r2SCAN+rVV10 predicts that LaTe (P63/mmc) has an imaginary part of the interband dielectric function at 3 eV of 4.9 and an imaginary part of the interband dielectric function at 5 eV of 8.8.

MACE-MPA-0 (machine-learned potential) gives RbNa2AgO2 (I4/mmm) a formation energy from the elements of -1.07 eV atom⁻¹.

PET-OMat-S (machine-learned potential) gives B11 TiAu (P4/nmm) a lowest Γ-point phonon frequency excluding acoustic modes (imaginary reported as negative) of 94.55 cm^-1.

DFT-r2SCAN gives NpCuPO (P4/nmm) a bulk resistivity times mean free path along the axis where the product is largest of 902 ×10⁻¹⁶ Ω m².